Simulation summary

Calculations on rutile hafnium oxide with MACE-MPA-0 (machine-learned potential) yield a unit cell volume of 76.42 Å³ and a number of formula units Z of 2.